Calculated properties

| compound | theory | electron λ_mfp (300 K, r2SCAN) [nm] |
|---|---|---|
| C54-titanium disilicide | phonons alone in r²SCAN, at 300 K | 12.1 |